hexagonal Hf$_6$CoSi$_2$ (P$\bar{6}$2m)
functional: DFT-r2SCAN
average Bader volume of Hf: 16.5 Å^3
average Bader volume of Co: 19.7 Å^3
average Bader volume of Si: 23.5 Å^3

trigonal ScInVCl$_6$ (P$\bar{3}$1c)
functional: r2SCAN+U+rVV10
average Bader volume of Sc: 9.6 Å^3
average Bader volume of In: 31.4 Å^3
average Bader volume of V: 11.3 Å^3
average Bader volume of Cl: 31.2 Å^3

triclinic Te$_3$SeO$_8$ (P$\bar{1}$), S substitutional on O (S$_{O}$), site 2i at 0.32 0.36 0.07
functional: r2SCAN+rVV10 with HSE06 band edges
remark: further charges may be stable
zero-phonon line energy E$_{ZPL}$ for capture of a hole by the defect with charge -2: 2.36 eV
mean phonon energy of the q → q + 1 hole-capture transition with q = -2: 41 meV

monoclinic GeOSe (P2$_1$/c), at 300 K
functional: r2SCAN+rVV10
cubic force at classical thermal amplitudes (% of harmonic): 16

monoclinic C$_4$H$_6$F$_4$O$_2$ (P2$_1$/c)
functional: r2SCAN+rVV10
2p orbital population per C atom (occupied states): 2.3
centroid of the occupied C 2p PDOS (E$_{VBM}$ = 0): -5.32 eV
1s orbital population per H atom (occupied states): 0.6
centroid of the occupied H 1s PDOS (E$_{VBM}$ = 0): -4.81 eV
2p orbital population per O atom (occupied states): 4.7
centroid of the occupied O 2p PDOS (E$_{VBM}$ = 0): -3.00 eV

triclinic InV$_2$O$_6$ (P$\bar{1}$), at 300 K
functional: r2SCAN+U
intragrain lattice thermal conductivity along a for a grain size of 100 nm: 3.3 W m-1 K-1
κ$_L$ ∥ b (within one 100 nm grain): 2.9 W m-1 K-1
κ$_L$ along c in a single 100 nm grain: 4.5 W m-1 K-1

monoclinic Cd$_2$Ge$_2$As$_3$P (C2)
functional: r2SCAN+rVV10
vib. free energy (50 K): 32 meV atom⁻¹
vib. free energy (100 K): 27 meV atom⁻¹
vib. free energy (200 K): 6 meV atom⁻¹
vib. free energy (298 K): -25 meV atom⁻¹
vib. free energy (600 K): -164 meV atom⁻¹
vib. free energy (1000 K): -407 meV atom⁻¹

trigonal SnGe (P$\bar{3}$m1), +0.8% biaxial strain in the (0001) plane
functional: DFT-r2SCAN
mean atomic volume: 29.4 Å3/atom

B1 magnesium sulfide
functional: r2SCAN0
computed E$_g$: 4.98 eV

cubic CH$_4$ (methane) (I$\bar{4}$3m), at 0.5 GPa
functional: PBEsol+D3(BJ)
remark: without LO-TO splitting
ω$_{max}$(Γ): 3079 cm-1

tetragonal Ba$_2$CuCd$_4$Al$_3$ (P$\bar{4}$m2)
functional: optPBE-vdW
formation energy: -0.22 eV per atom

Ba3InGaSi2 (Imm2)
functional: DFT-r2SCAN
absorption cross section per unit volume of a small sphere in water from 400 to 700 nm: 12 μm²/μm³
absorption cross section per unit volume of a small sphere in water from 700 to 1350 nm: 4.8 μm²/μm³